Computed values

ZrTa2WC4 [C2/m] / SevenNet-l3i5 (machine-learned potential) / conventional cell volume 185.0 Å³ / number of formula units Z 2
Ru4Al3Si [Pmmm] / PET-OMat-S (machine-learned potential) / conventional cell volume 106.2 Å³ / number of atoms in the cell 8
K3SrY2Sc6Ni6Bi7Se3 [R3m] / r2SCAN meta-GGA / conventional cell volume (hexagonal axes, 84 atoms) 2236 Å³ / volume per atom 26.62 Å³
UO2(SO4) [P42/m] / r2SCAN meta-GGA / conventional cell volume 254.7 Å³ / number of atoms in the cell 16 / volume per atom 15.92 Å³
RhPdB [Fdd2] / r2SCAN meta-GGA / conventional cell volume (48 atoms) 579.4 Å³ / volume per atom 12.07 Å³
Pt3SnSb2 [Cmcm] / DFT (PBEsol) / conventional cell volume (24 atoms) 488.6 Å³
Sr2Sn2Se3S [Cm] / HSE06 hybrid DFT / conventional cell volume 465.6 Å³ / number of formula units Z 2
CsCdAuS2 [Cmme] / r2SCAN meta-GGA / conventional cell volume 578.0 Å³ / number of atoms in the cell 20
NbC2 [P6/mmm] / MS-B86bl / conventional cell volume 27.25 Å³ / number of atoms in the cell 3
Cu2Th3S7 [P1] / r2SCAN meta-GGA / conventional cell volume (24 atoms) 547.0 Å³
SnPb3O4 [I4mm] / r2SCAN+rVV10 / conventional cell volume (16 atoms) 304.4 Å³ / volume per atom 19.02 Å³
Sr6Lu17AgO32 [Pm] / PBE0 / conventional cell volume (56 atoms) 772.2 Å³
antiperovskite Lu3AlC / DFT (PBEsol) / conventional cell volume 102.9 Å³ / number of atoms in the cell 5 / volume per atom 20.59 Å³
ZnO [P63/mmc] / r2SCAN meta-GGA / conventional cell volume (8 atoms) 78.24 Å³ / volume per atom 9.780 Å³
Rh2PdZn3 [P4/mmm] / r2SCAN meta-GGA / conventional cell volume (6 atoms) 81.26 Å³
Cs4SnGeBr12 [R-3m] / DFT (PBEsol) / conventional cell volume (hexagonal axes) 1856 Å³ / number of formula units Z 3
FrK4Br5 [Immm] / DFT (PBEsol) / conventional cell volume 766.2 Å³ / number of formula units Z 2 / volume per atom 38.31 Å³
Al3In2As5 [Imm2] / r2SCAN+rVV10 / conventional cell volume 494.1 Å³ / number of atoms in the cell 20 / volume per atom 24.70 Å³
PdNb3S6 [P6322] / r2SCAN meta-GGA / conventional cell volume 363.4 Å³ / number of formula units Z 2
WCr4Al [F-43m] / revTPSS / conventional cell volume (Z = 4) 297.9 Å³ / volume per atom 12.41 Å³
MgTlO6I [P312] / SevenNet-0 (machine-learned potential) / conventional cell volume 113.8 Å³ / number of atoms in the cell 9 / volume per atom 12.64 Å³
Pb5As3H [P63/mcm] / PET-OMAD-S (machine-learned potential) / conventional cell volume 428.0 Å³ / number of formula units Z 2
ZnSiSb2 [I-42d] / HSE06 hybrid DFT / conventional cell volume 441.3 Å³ / number of atoms in the cell 16
Cu4Zn2Si2SeS7 [Pm] / PET-OMAD-S (machine-learned potential) / conventional cell volume (16 atoms) 286.6 Å³